Calculated properties

r2SCAN gives Ba3Y4O9 (R32) a unit-cell volume (hexagonal axes) of 818.9 Å³ and a number of formula units Z of 3.

PBEsol gives ScTa3 (P63/mmc) a unit-cell volume of 152.5 Å³, a number of formula units Z of 2 and a volume per atom of 19.07 Å³.

PET-OMat-S (machine-learned potential) gives chalcopyrite zinc silicon arsenide a unit-cell volume (16 atoms) of 356.0 Å³.

PBEsol predicts that PtGaAl (F-43m) has a unit-cell volume (12 atoms) of 205.7 Å³.

MACE-MPA-0 (machine-learned potential) gives PtCu4 (R-3m) a unit-cell volume (hexagonal axes, 15 atoms) of 194.9 Å³.

SevenNet-0+D3(BJ) (machine-learned potential) gives monoclinic L-histidine (C6H9N3O2) a unit-cell volume of 339.2 Å³ and a number of formula units Z of 2.

MACE-MPA-0 (machine-learned potential) predicts that hexagonal-diamond Ge (P63/mmc) has a unit-cell volume (4 atoms) of 94.28 Å³.

PBE predicts that Al3As2Sb (Cm) has a unit-cell volume (Z = 4) of 616.7 Å³ and a volume per atom of 25.70 Å³.

PBE0 predicts that smirnite (Bi2O2(TeO3)) has a unit-cell volume of 1085 Å³ and a number of formula units Z of 8.

r2SCAN gives cadmium arsenate (R-3m) a unit-cell volume (hexagonal axes) of 507.4 Å³ and a number of formula units Z of 3.

PBEsol gives palladium monogermanide (P213) a unit-cell volume of 123.9 Å³ and a number of formula units Z of 4.

r2SCAN gives CaMg3Sn2 (C2/m) a unit-cell volume (24 atoms) of 629.8 Å³ and a volume per atom of 26.24 Å³.